Computed values

r2SCAN run on tetragonal Mg2SnGeP4 [I-4] finished: calculated Kane energy parameter of the lowest vertical band-to-band transition = 0.00 eV
r2SCAN run on Ca2CuZn2AsP2 [P63mc], gap: G0W0, wavelength: 248, thickness: 500 finished: calculated Kane energy parameter of the lowest vertical band-to-band transition = 0.01 eV
r2SCAN run on tetragonal tribarium silicate [I4/mcm], gap: HSE06, wavelength: 589, thickness: 500 finished: calculated Kane energy parameter of the lowest vertical band-to-band transition = 0.00 eV